First-principles data

| Crystal | Space group | Functional | Result |
|---|---|---|---|
| half-Heusler ZrNiGe | F-43m | DFT (r2SCAN) | electron effective mass m_n* (density of states) 2.1 m_e; effective density of states at the conduction band edge at 300 K 7.7e+19 cm⁻³; spacing of the two lowest CBs 1.54 eV; m_h* 0.85 m_e; hole DOS effective mass 3.1 m_e; valence band effective density of states N_v at 300 K 1.4e+20 cm⁻³ |
| NpO₃Sr | Imma | DFT (r2SCAN) | electron effective mass m_n* (density of states) 4.6 m_e; effective density of states at the conduction band edge at 300 K 2.4e+20 cm⁻³; energy of the next same-spin conduction band above the lowest conduction band 0.00 eV; m_h* 5.5 m_e; hole DOS effective mass 14 m_e; valence band effective density of states N_v at 300 K 1.3e+21 cm⁻³ |